Computed values

r2SCAN+rVV10 predicts that Fr3GeS3 (C2/m) has a hull distance of 0.0 meV/atom, a mass per unit volume of 5.48 g/cc and a DFT+SOC formation energy of -1.195 eV/atom.